DFT results

Q: What does r²SCAN give for Ga4V2Nb (I4/mmm)?
A: The Nb 4d orbital occupancy per atom is 4.4, the occupied Nb 4d band centre relative to EF is -1.97 eV, the V 3d orbital occupancy per atom is 4.0, the occupied V 3d band centre relative to EF is -1.96 eV, the Ga 4s orbital occupancy per atom is 1.0 and the occupied Ga 4s band centre relative to EF is -7.49 eV.